Calculations on LiCd2InTe2Se2 [Fmm2] with optB88-vdW yield an average electron effective mass of 0.11 m_e.
With DFT-PBEsol, we obtain for lanthanum tantalate (LaTaO4) [Pbca] ((001) biaxial strain, ε = -2.4%) an average electron effective mass of 0.55 m_e.